Computed values

crystal & space group & case & expt. & functional & remark & computed band gap [eV] \\
\hline
Rb$_{2}$BiCu$_{3}$F$_{12}$ & R-3m, no. 166 & - & - & hybrid DFT (HSE06) & - & 0.00 \\
BaHoAgS$_{3}$ & C2/m, no. 12 & - & - & HSE06+D3 & 4f levels left out & 1.69 \\
RbMn$_{4}$O$_{8}$ & C2/m, no. 12 & - & - & hybrid DFT (HSE06) & - & 0.00 \\
GeS$_{2}$ (germanium(IV) sulfide) & I-42d, no. 122 & - & GeS2 (amorphous): optical gap = 3.07 eV (298 K, Tauc gap) & TPSSh & - & 3.46 \\
Cs$_{3}$YBi$_{2}$ & Ibam, no. 72 & - & - & hybrid DFT (HSE06) & - & 0.86 \\
GeClF & P1, no. 1 & - & - & hybrid DFT (HSE06) & - & 5.17 \\
La$_{2}$RuGa$_{2}$Ge$_{4}$ & I4/mmm, no. 139 & - & - & DFT (r2SCAN) & - & 0.00 \\
Rb$_{6}$OSI$_{2}$ & Fm-3m, no. 225 & - & - & hybrid DFT (HSE06) & - & 1.96 \\
SrLa2SnO6 & R3 & +2% biaxial strain in the (0001) plane & - & QSGW & - & 6.13 \\
CdGa$_{2}$SnO$_{6}$ & C2/c, no. 15 & (001) slab, 5.5 Å thick & - & hybrid DFT (HSE06) & - & 2.99 \\
L21 Pd$_{2}$TiSn & - & - & - & DFT (r2SCAN) & - & 0.00 \\
Mg$_{4}$CuAg$_{3}$Sb$_{4}$ & I-4c2, no. 120 & - & - & DFT (r2SCAN) & - & 0.16 \\
FeNiCo$_{2}$Ge$_{8}$ & Immm, no. 71 & - & - & hybrid DFT (HSE06) & - & 0.00 \\
GaSbSe4 & P-42c & - & - & HSE06+D3 & - & 2.38 \\
GdSiO & C2/m, no. 12 & uniaxially strained by -2% along [11-20] & - & hybrid DFT (HSE06) & - & 1.07 \\
C$_{11}$H$_{14}$N$_{2}$O$_{4}$ & P-1, no. 2 & - & - & hybrid DFT (HSE06) & - & 2.78 \\